r²SCAN gives Sr3RhRu2O9 (P-3m1) a ΔEf of -1.97 eV per atom.
r²SCAN predicts that gamma-BiB3O6 has a r.m.s. amplitude of vibration of bismuth parallel to the a axis at 298 K of 0.071 Å, a √⟨u_b²⟩ of Bi at 298 K of 0.082 Å, a u_rms,∥c(Bi, 298 K) of 0.079 Å, a r.m.s. amplitude of vibration of boron parallel to the a axis at 298 K of 0.058 Å, a √⟨u_b²⟩ of B at 298 K of 0.061 Å and a u_rms,∥c(B, 298 K) of 0.062 Å.
HSE06 predicts that CsPF6 (R-3) has a calculated direct gap Eg^dir of 10.01 eV and a calculated Eg^SOC of 9.99 eV.
r²SCAN predicts that AgSbF6 (No. 148) (remark: doubtful: it relaxed to a cell whose proportions differ from the given one's by over 8%) has a harmonic average of the effective mass of holes over crystal directions of 6.875 m_0, a modulus of rigidity (Hill average) of 5.16 GPa, a Hill-averaged Young's modulus of 13.66 GPa, an elastic stiffness c11 of 20.28 GPa and an elastic stiffness c12 of 5.95 GPa.